Computed values

With r2SCAN+rVV10, we obtain for C19H14F2O5 (space group P-1, triclinic) an electron m* at 17° relative to the a axis of 5.4 m0 and an electron effective mass me* at 19° from the (001) normal of 11 m0.